{"formula": "orthorhombic distrontium germanide", "sg": "Pnma", "xc": "r²SCAN", "electron band mass [mₑ]": 0.29}
{"formula": "cesium copper rhodium chloride CsCu2RhCl6", "sg": "R-3", "case": "P = 6 GPa", "xc": "SevenNet-0 (machine-learned potential)", "wavenumber of the lowest-lying optical phonon at the Brillouin zone centre (negative if imaginary) [1/cm]": 28.31}
{"formula": "manganese aluminum tin germanide Mn4AlSnGe", "sg": "P4mm", "xc": "r²SCAN", "average volume per atom [Å³ per atom]": 16}
{"formula": "magnesium scandium sulfide thiospinel", "case": "substitutional Al on the Mg site (Al_Mg), in the growth regime where the defect forms most readily", "xc": "r²SCAN with HSE06 band edges", "formation energy E_f of the defect with charge +1 for a Fermi level at the top of the valence band [eV]": -2.10, "formation energy E_f of the defect with charge 0 for a Fermi level at the top of the valence band [eV]": 0.49}